Computed values

Task: estimate the r2SCAN+rVV10 result for the CuCrO₂(11̄02) (R3̄m)/SrZrO₃(100) (Pm3̄m) interface.
Answer: work of separation 1.95 J/m², shortest interfacial contact distance 2.05 Å and dipole-induced potential shift at the interface 1.75 eV

Task: estimate the r2SCAN result for CaPtSi3 in I4mm.
Answer: Pt–Si nearest-neighbor distance 2.38 Å and Ca–Si nearest-neighbor distance 3.15 Å

Task: estimate the r2SCAN on a learned potential's paths result for Al migration by the interstitial mechanism in Zr6Pt7Al16 in Fm-3m (path: the easiest).
Answer: diffusion energy barrier 6.28 eV

Task: estimate the r2SCAN result for Ir6Al2B in Fm-3m.
Answer: λ at the reflectance dip 630 nm and dip reflectivity R_dip 44 %